First-principles data

We ran DFT (r2SCAN) on SrCu9Sn4 in I4/mcm and found that its elastic constant C11 is 166 GPa, its elastic constant C12 is 89.9 GPa, its elastic constant C13 is 56.6 GPa, its elastic constant C33 is 188 GPa, its elastic constant C44 is 53.9 GPa and its elastic constant C66 is 61.3 GPa.
We ran r2SCAN with HSE06 band edges on As on Ge's site in GeNb2O6 in Cc (remark: further charges may be stable) and found that its spectral width of the emission at T = 300 K (h⁺ capture, initial q = 0) is 0.49 eV.